Computed values

Lu1 O6 Sb1 Sr2 (C2/m, no. 12) by DFT-r2SCAN → shallow-donor binding energy in the hydrogenic effective-mass approximation 24.18 meV, donor Bohr radius 16.4 Å, ε_static (point-charge screening) 18.0